## B3 zinc oxide, +4.5% equibiaxial strain in (111)
PET-OMAD-S (machine-learned potential) results
lattice thermal conductivity at room temperature, averaged over x, y and z: 36.07 W m-1 K-1
300 K lattice thermal conductivity (LTC) transverse to the c axis: 38.08 W m-1 K-1
lattice thermal conductivity in the c direction at room temperature: 32.06 W m-1 K-1
average κL at room temperature (isotopically pure): 38.16 W m-1 K-1
lab value: unstrained ZnO (P63mc): thermal conductivity 60 W/(m K) (ceramic, 298 K, 0.5% porosity), thermal conductivity 54 W/(m K) (single crystal, along c, 300 K); unstrained ZnO (wurtzite, P63mc): thermal conductivity 60 W/(m K) (in the basal plane)

## Ni9Ti2Ge in R-3m
r2SCAN results
mass density: 8.55 g/cm^3
energy above the lowest-energy combination of other phases: 49 meV atom⁻¹
cohesive energy Ec: 4.94 eV atom⁻¹
N(EF): 0.29 per eV per atom

## Ti15Nd14O39S12 in C2
r2SCAN results
mean atomic volume: 15.2 Å^3/atom

## Co3MnSe8 in R-3
r2SCAN results
mass density: 6.55 g/cm^3
energy above the lowest-energy combination of other phases: 51 meV atom⁻¹
cohesive energy Ec: 3.50 eV atom⁻¹
N(EF): 0.29 per eV per atom

## BiPbCs in Cmc2_1
r2SCAN results
mass density: 6.81 g/cm^3
energy above the lowest-energy combination of other phases: 37 meV atom⁻¹
cohesive energy Ec: 2.32 eV atom⁻¹

## FeCo3Cs3O8 in P-4
r2SCAN+U results
energetic preference for ferromagnetism over the lowest-lying alternative ordering: -415 meV per magnetic atom

## Al2InP3 in P3m1
PBEsol results
remark: without LO-TO splitting
top zone-centre optical mode: 437 cm⁻¹

## antifluorite sodium selenide
vdW-DF results
remark: doubtful
hole conductivity effective mass (directional harmonic mean): 0.848 m₀

## Ni2Ce3B2N3 in I4/mmm
r2SCAN results
B0: 159 GPa

## Ti2Cs2As2O in C2/m, double counting: fixed, kelvin: 600
PBEsol+DMFT at 600 K with a fixed double counting, paramagnetic results
gap in the paramagnetic DMFT spectral function: 0.0 eV
m*/m_DFT from DMFT: 1.8
γ_DMFT per f.u.: 30.4 mJ/(mol K²)
DMFT long-time local moment along one axis in the paramagnetic state, maximum over sites: 0.5 μ_B
maximum instantaneous local moment along a single axis (DMFT): 1.57 μ_B

## MgGeAs2 in R-3m
r2SCAN results
density of states N(E) averaged over approximately EF ± 0.2 eV: 0.508 states/eV per atom
mean magnitude of the group velocity on the Fermi surface: 6.189 10⁵ m/s

## inverse perovskite lithium barium fluoride
PBEsol results
mean atomic volume: 12.5 Å^3/atom

## Fe2NiPd2Pt3 in Pmm2
r2SCAN results
mass density: 14.35 g/cm^3
energy above the lowest-energy combination of other phases: 6 meV atom⁻¹
cohesive energy Ec: 5.16 eV atom⁻¹
N(EF): 0.58 per eV per atom

## Hf3Si2 in P4/mbm
PBE results
formation energy from the elements: -0.80 eV atom⁻¹

## CdMg3Ba2 in R-3m
PBEsol with the coupling to phonons results
linear specific heat coefficient: 33.33 mJ/(mol K²)

## Pd3S4Cl2 in C2/m
rev-vdW-DF2 results
calculated bandgap energy: 0.39 eV

## RhCaSb in P2_13
r2SCAN results
net magnetization: 0.00 μB per atom

## NaSbS2O8 in C2
a learned potential, on a structure that the potential relaxed and DFT didn't results
volume of the MLFF-optimized structure without DFT optimization: 13.56 Å^3/atom
energy of formation ΔEf from a machine-learned interatomic potential at the geometry optimized with that potential rather than DFT: -1.638 eV atom⁻¹
machine-learned force field energy above the hull of competing phases (MLFF-optimised geometry, not optimised by DFT): 27 meV atom⁻¹

## Au2RbBr7 in C2
r2SCAN+rVV10 results
formation energy from the elements: -0.52 eV atom⁻¹

## In2CaAs2 in R-3m
rev-vdW-DF2 results
mean atomic volume: 26.9 Å^3/atom

## ZnBeSeTe in P3m1, -1.5% equibiaxial strain in (0001)
PBEsol on HSE06 bands+SOC results
directionally averaged electron mobility at room temperature: 872.5 cm2/V·s
electron mobility (strain-plane average, 300 K): 835.0 cm2/V·s
electron mobility μe normal to the strain plane at room temperature: 947.6 cm2/V·s
hole mobility μh at room temperature (averaged over directions): 245.3 cm2/V·s
μh (strain-plane average, 300 K): 318.1 cm2/V·s
μh,⊥ (⊥ to strained plane, T = 300 K): 99.75 cm2/V·s

## AlGaN2 in P4/mmm, under 5 GPa
PET-OMat-S (machine-learned potential) results
lattice thermal conductivity at room temperature, averaged over x, y and z: 25.14 W m-1 K-1
300 K lattice thermal conductivity (LTC) transverse to the c axis: 26.73 W m-1 K-1
lattice thermal conductivity in the c direction at room temperature: 21.95 W m-1 K-1
average κL at room temperature (isotopically pure): 25.34 W m-1 K-1

## HfTiCN in P3m1
r2SCAN+D3(BJ)-ATM results
formation energy from the elements: -0.93 eV atom⁻¹

## C in strained Al40Ga8N48 (ε = −1%)
HSE (32% exact exchange) results
formation energy relative to the unstrained binary compounds: 20 meV per cation